DFT (PBE) predicts that NaCl-type strontium monotelluride has a volume of 38.0 A^3/atom. DFT (PBEsol) gives Al1 Mo1 Ta1 Ti1 [P4mm] (remark: without LO-TO splitting) a maximum zone-center phonon frequency (no LO-TO splitting) of 313 1/cm. PBE+D3 predicts that B2 AuZn [Pm-3m] (+0.5% uniaxial strain along [111]) has a (ρλ)_ab of 8.327 10⁻¹⁶ Ω m², a ρλ along the c-axis of 8.076 10⁻¹⁶ Ω m², an E_strain of 0.131 meV per atom and a uniaxial stress (+ tensile, − compressive) of 0.583 GPa. DFT (r2SCAN) predicts that Al1 F6 Li1 Mg1 [P3̄1c] has a B0 of 95 GPa. DFT (r2SCAN) predicts that C1 N2 Nb4 [I4/mmm] has an enthalpy of formation of -0.98 eV per atom. Experiment gives Bi (R-3m) a bulk modulus of 31.3 GPa (293 K). DFT (PBEsol) predicts that alpha-elemental bismuth has a B0 of 39 GPa. In the lab, CaCl2 (Pnnm) shows a formation enthalpy of -796.2 kJ/mol (298 K). hybrid DFT (HSE06) gives CaCl₂ (calcium dichloride) [P4₂/mnm] an enthalpy of formation of -2.58 eV per atom. DFT (r2SCAN) gives Al1 Li3 O6 Te1 [C2] a volumetric mass density of 4.29 g/cm^3, an E_hull (compound itself excluded from the hull) of 9 meV per atom and an atomisation energy per atom of 4.67 eV per atom. DFT (r2SCAN) gives Bi1 Li1 Nd2 O6 [P2₁/c] (remark: 4f levels left out) a calculated Eg of 3.05 eV. hybrid DFT (HSE06) gives K4 Se1 Te3 Zr1 [Pnma] a calculated smallest direct gap of 3.13 eV. DFT (PBEsol) predicts that TiTaW2 [P4mm] has an elastic stiffness constant C13 of 164.9 GPa, an elastic stiffness constant C33 of 293.5 GPa, an elastic stiffness constant C44 of 74.20 GPa, a ħω_p (directional average) of 6.751 eV, an in-plane Drude plasma frequency of 7.126 eV and a c-axis Drude plasma frequency of 5.931 eV. DFT (r2SCAN) predicts that Cd2 Cl1 P3 [C2/c] has a volumetric mass density of 4.32 g/cm^3, an E_hull (compound itself excluded from the hull) of 2 meV per atom and an atomisation energy per atom of 2.76 eV per atom.